First-principles data

## In5Te6 (C2/m), Te diffusion via vacancies, path: the easiest
r²SCAN+rVV10 on a learned potential's paths results
activation barrier for hopping: 1.41 eV

## CoPtNi2Al2 (P4mm)
PBEsol+DMFT results
max. long-lived d moment (PM state): 0.649 μ_B
largest instantaneous d-shell magnetic moment: 1.506 μ_B
mass enhancement m*/m: 1.702

## CaSnB2S6 (R-3)
r2SCAN results
calculated electronic band gap: 1.30 eV

## Bi5O2S5(0 1 0) surface (C2/m)
r2SCAN results
surface energy per unit area: 0.23 J/m^2

## PbH2S2 (P-3m1)
LDA results
elastic stiffness c33: 25.21 GPa
elastic stiffness c44: 9.21 GPa
Poisson's ratio (Hill): 0.366

## SrZrSe3 (strontium zirconium selenide) (Pnma), free carriers (electrons)
r²SCAN with spin–orbit coupling results
remark: The undoped crystal's own electrons and holes change the coefficient by 10 μV/K or more up to 10¹⁹ per cm³ at 600 K and up to 10¹⁹ at 900 K, and the second set's often at heavier doping and lower temperature too. Those values hang on the gap, and on giving electrons and holes the same relaxation time. r2SCAN usually makes a gap too narrow. HSE06 gives these bands a gap of 0.69 eV
peak relaxation-time-normalized power factor at 300 K: 4.2 ×10¹⁰ W/(m K² s)
peak relaxation-time-normalized power factor at 600 K: 11 ×10¹⁰ W/(m K² s)
peak relaxation-time-normalized power factor at 900 K: 18 ×10¹⁰ W/(m K² s)

## B2 ruthenium aluminide, uniaxially strained by -3% along [111]
r2SCAN results
average DOS within approximately ±0.2 eV of the Fermi level: 0.730 states/eV per atom
mean Fermi speed: 5.935 10⁵ m/s
Drude plasma energy ħω_p averaged over directions: 8.090 eV
ħω_p,ab: 8.046 eV
unscreened plasma frequency along c: 8.177 eV
direction-averaged resistivity scaling figure of merit (ρ0λ): 5.565 10⁻¹⁶ Ω m²

## Y2RhIr3Ge4 (P-4m2)
r2SCAN results
Drude plasma frequency: 3.92 eV
RMS Fermi velocity: 4.73 ×10⁵ m/s
ρ0 × λ: 16.3 ×10⁻¹⁶ Ω m²
lowest Drude plasma frequency: 2.19 eV
plasma frequency along the direction where it is highest: 4.55 eV
product of bulk resistivity and mean free path (ρ0λ) along the optimal axis: 12.4 ×10⁻¹⁶ Ω m²

## bcc W(110)/monoclinic ZrTe3(001) interface
r²SCAN+rVV10 results
work of separation (WoS): 1.80 J/m^2
shortest interatomic distance across the interface: 2.77 angstrom
work function difference (W minus ZrTe3): -0.142 eV

## Ca(O2)Cl2 (C2/m)
HSE06 results
calculated lowest direct bandgap: 5.09 eV

## Ti6Sc2N (P-3m1)
HSE03 results
remark: without LO-TO splitting
ω_max(Γ): 580 cm-1

## ZrPdSi (P-62m)
r2SCAN results
volume per atom: 16.5 Å^3/atom

## Hf2ZrN4 (Pnma)
r²SCAN+rVV10 results
bulk modulus: 218 GPa

## Li3Ce2PaS6 (C2/m)
r2SCAN results
average volume of lithium atoms by Bader partitioning: 4.1 Å³
average volume of cerium atoms by Bader partitioning: 20.6 Å³
average volume of protactinium atoms by Bader partitioning: 20.5 Å³
average volume of sulfur atoms by Bader partitioning: 31.9 Å³

## Ca4Ag3Ga (P4/mmm)
r2SCAN results
volume per atom: 24.8 Å^3/atom

## glassy Si0.4N0.4O0.2, interstitial C (C_i), mean across sites
HSE06 results
remark: this method failed its lab check in oxides; a learned potential made the glass
(+2/+1) double donor level above the valence band: 1.46 eV
(+2/+1) double donor level below the conduction band: 3.22 eV
(+1/0) donor level above the valence band: 0.92 eV
(+1/0) donor level below the conduction band: 3.77 eV
(0/-1) acceptor level above the valence band: 2.89 eV
(0/-1) acceptor level below the conduction band: 1.80 eV

## Ag(C6H4N2)2(NO3) (C2)
r²SCAN+rVV10 shifted to the HSE06 gap results
refractive index at 589 nm at 22° to the c axis: 1.57
b-axis refractive index at 589 nm: 1.96
index of refraction at 18° to the a-axis for a wavelength of 589 nm: 1.99

## jadeite (NaAlSi2O6) (C2/c)
r2SCAN results
unsigned quadrupole coupling constant (QCC) of Al: 1.21 MHz
highest-frequency Al NQR line: 0.324 MHz
zz component of the Si electric-field-gradient tensor in its principal axis system: -3.24 ×10²¹ V/m²
asymmetry parameter η of the Si EFG tensor: 0.20

## PdGa5 (I4/mcm)
r2SCAN results
one-dimensional rms displacement of Pd atoms at 0 K: 0.038 angstrom
one-dimensional rms displacement of Ga atoms at 0 K: 0.050 angstrom

## Ag3Bi3TiSe8 (R-3m)
r²SCAN+rVV10 results
B/G ratio: 2.62
longitudinal sound velocity: 3.49 km/s
transverse elastic wave velocity vt: 1.75 km/s
Debye sound velocity vD: 1.97 km/s
Debye temperature: 200 K
amorphous limit of the lattice thermal conductivity: 0.45 W m-1 K-1

## w-aluminum nitride, Hf-vacancy pair (Hf_Al–V_Al)
r2SCAN results
(+2/+1) double donor level above the valence band: -0.45 eV
(+1/0) donor level above the valence band: 0.58 eV
(0/-1) acceptor level above the valence band: 1.47 eV
(-1/-2) double acceptor level above the valence band: 1.93 eV

## Ti3MoC3 (Cmcm)
r2SCAN results
unscreened Drude plasma energy: 2.97 eV
lowest principal unscreened plasma frequency: 2.71 eV
lowest plasmon excitation energy: 22.94 eV
solar-weighted absorptance of an optically thick sample: 46 %
visible light transmittance of a 10 nm film: 25 %
bandwidth of hyperbolic dispersion: 0.00 eV

## SrB2S4 (Cccm), at a temperature of 600 K
r2SCAN results
50% thermal conductivity accumulation frequency at 100 nm grain size: 165 cm-1
90% thermal conductivity accumulation frequency at 100 nm grain size: 297 cm-1

## Ba2ThS6 (P4_2/nmc)
HSE06 results
ε_inf: 5.18
n: 2.28
birefringence: 0.115
sub-gap reflectivity R: 0.152
electronic polarizability: 33.6 Å³ per formula unit

## VBiO5 (C2/c), on the lattice of VSbO5
HISS results
calculated minimum vertical band gap: 3.607 eV

## Na2Ca3B5O8(SO4)2(OH)2Cl (C2/c), Si on the B site (Si_B), 8f site at (0.17, 0.01, 0.82)
r²SCAN with HSE06 band edges results
zero-phonon line energy E_ZPL for capture of a hole by the defect with charge -1: 5.17 eV
lattice reorganization energy λ (h⁺ capture, initial q = -1): 2.36 eV
average vibrational quantum for hole capture by a center of charge -1: 69 meV
classical nonradiative hole-trapping barrier (defect charge -1 before capture): 0.84 eV
vertical emission energy for radiative hole capture by the -1 state: 2.81 eV
emission linewidth at 300 K for hole capture by the -1 charge state: 1.02 eV

## SrPb2CdCl8 (P2/m)
r²SCAN+rVV10 results
hole mass along an axis tilted 15° from [101]: 0.56 m₀
hole mass along an axis tilted 16° from [10−1]: 2.0 m₀
b-axis hole effective mass: 3.7 m₀

## Au3ScO6 (P-1), at a temperature of 600 K
r2SCAN results
median mean free path Λ of thermal energy carriers: 16 nm
median heat-carrier speed: 2.7 km/s
median relaxation time τ of the heat carriers: 5.6 ps

## Sr2CaInC (P4/mmm)
HSE12s results
calculated electronic band gap: 0.00 eV

## Mn5P4 (I4/m)
r2SCAN results
remark: metallic, and in good metals electrons carry most of the heat
B/G ratio: 0.95
longitudinal sound velocity: 4.66 km/s
transverse elastic wave velocity vt: 3.09 km/s
Debye sound velocity vD: 3.38 km/s
Debye temperature: 406 K
amorphous limit of the lattice thermal conductivity: 0.98 W m-1 K-1

## KAgSe (P6_3/mmc)
r²SCAN+rVV10 results
zz component of the K electric-field-gradient tensor in its principal axis system: -0.39 ×10²¹ V/m²
asymmetry parameter η of the K EFG tensor: 0.00
unsigned quadrupole coupling constant (QCC) of K: 0.572 MHz
highest-frequency K NQR line: 0.286 MHz
zz component of the Ag electric-field-gradient tensor in its principal axis system: 18.9 ×10²¹ V/m²
asymmetry parameter η of the Ag EFG tensor: 0.00

## Magnéli phase V5O9
HSE06 results
calculated electronic band gap: 0.77 eV
experiment: band gap = 0.2 eV